Computed values

Calculations on B3 aluminum antimonide with WC yield a cell volume (8 atoms) of 232.6 Å³.